In2Al2NAs3 (space group Pmm2, orthorhombic) by r2SCAN -> conventional cell volume 173.2 Å³, number of formula units Z 1, volume per atom 21.65 Å³
MnCr7 (space group I4/mmm) by r2SCAN (remark: doubtful) -> cell volume V 211.0 Å³, number of atoms in the cell 16
Ta4CN (space group P312, trigonal) by PBEsol -> unit cell volume 240.4 Å³, number of atoms in the cell 18
VFeCoBe (space group P42/mmc, tetragonal) by r2SCAN -> volume of the conventional unit cell (8 atoms) 80.56 Å³
YFe2Si2 (space group I4/mmm) by LDA -> cell volume V 141.1 Å³, number of formula units Z 2, volume per atom 14.11 Å³
post-perovskite CaSnO3 by r2SCAN -> unit cell volume 243.6 Å³, number of atoms in the cell 20
orthorhombic BaSi2 by MACE-MPA-0 (machine-learned potential) -> unit cell volume 699.4 Å³, number of atoms in the cell 24, volume per atom 29.14 Å³
Lu2WMo (space group P4mm, tetragonal) by LDA -> unit cell volume 79.95 Å³, number of formula units Z 1